First-principles data

- Ba2OF2 (space group P42/mcm): r²SCAN volume 25 Å³ per atom
- In2Te5 (space group C2/m): r²SCAN+rVV10 mean electron mass 0.35 electron masses
- Si19.5Mg9.7Y9.7O56.8N4.3 glass: HSE (remark: a learned potential made the glass) theoretical gap with tail states 4.981 eV
- Zr6CO (space group P-31c), (10-10) surface, ending in Zr4O2 over Zr4C: r²SCAN work function 3.0 eV
- pyrochlore Tm2Ti2O7, Tm self-interstitial: HSE (remark: 4f levels left out) transition level above valence band (+2/+1) 3.74 eV, transition level below conduction band (+2/+1) 0.67 eV
- V2FeCo (space group P4/mmm): r²SCAN states at the Fermi level per eV per atom of its element (V 3d) 1.07, states at the Fermi level per eV per atom of its element (Fe 3d) 0.65, states at the Fermi level per eV per atom of its element (Co 3d) 0.23
- ZrO2 (space group P4/n): HSE theoretical band gap 5.0 eV [experimental value: ZrO2 (phase not stated): band gap 5.8 eV]
- Ga3O3N (space group R-3m): r²SCAN electrons per atom (filled shells, N 2p) 4.3, band centre from the valence band top (filled shells, N 2p) -2.09 eV
- HfFeGe2 (space group P4/nmm): r²SCAN resistivity times mean free path along worst axis 100 ×10⁻¹⁶ Ω m²
- (010)-oriented LiGaSiO4 surface (space group Pna21), outermost layer Li (out of LiGa), subsurface O, SiO2, O, Ga (out of LiGa) and LiGa: r²SCAN outer atoms move out from slab middle (Li) 0.02 Å
- Ba4TeSe3 (space group Pmmm), at a temperature of 300 K: r²SCAN+rVV10 lattice thermal conductivity 4.7 W/(m K), isotopically pure lattice thermal conductivity 4.7 W/(m K), lattice thermal conductivity in 100 nm grains 3.1 W/(m K), lattice thermal diffusivity 4.4 mm²/s, isochoric heat capacity 1.07 MJ/(m³ K), heat capacity weighted anharmonic linewidth percent of frequency 1.3
- ZrPd6Ag (space group P4/mmm): r²SCAN absorption of a small sphere in water (400 to 700 nm) 10 μm²/μm³, absorption of a small sphere in water (700 to 1350 nm) 5.6 μm²/μm³